First-principles data

With DFT-r2SCAN, we obtain for Y9Mg5Pt4 in P4/mmm, no. 123 a bulk modulus of 59 GPa.
In experiments on CsF (Fm-3m), the bulk modulus is 23.5 GPa (rock-salt). With PBE+D3, we obtain for rock-salt cesium fluoride a bulk modulus of 23 GPa.
With DFT-r2SCAN, we obtain for CsHgBrCl2 in P4/mmm, no. 123 a bulk modulus of 32 GPa.
With DFT-r2SCAN, we obtain for Pd5Pt6Zn in Immm, no. 71 a bulk modulus of 223 GPa.
With DFT-PBEsol, we obtain for BaMoF6 in R-3, no. 148 a bulk modulus of 27 GPa.
Calculations on Ag3Hg2In3Te8 in P-4 with DFT-r2SCAN yield a bulk modulus of 41 GPa.
Calculations on Zr6C in P-31m with MACE-MPA-0 (machine-learned potential) yield a bulk modulus of 96 GPa.
With DFT-r2SCAN, we obtain for ScPd6Cu in Fm-3m, no. 225 a bulk modulus of 165 GPa.